Crystal & Symmetry & Method & Result \\
\hline
fluorite-type PtSn$_{2}$ & - & OFR2 & unit cell volume (Z = 4) 268.8 Å³ \\
K$_{2}$NiF$_{6}$ & Fm$\bar{3}$m, no. 225 & PBEsol & cell volume (36 atoms) 516.0 Å³; volume per atom 14.33 Å³ \\
TaW$_{3}$Te$_{8}$ & P$\bar{6}$m2, no. 187 & r²SCAN+rVV10 & unit cell volume 314.9 Å³; number of atoms in the cell 12 \\
HfZr$_{2}$TiO$_{8}$ & I$\bar{4}$, no. 82 & r2SCAN & unit cell volume (24 atoms) 263.8 Å³ \\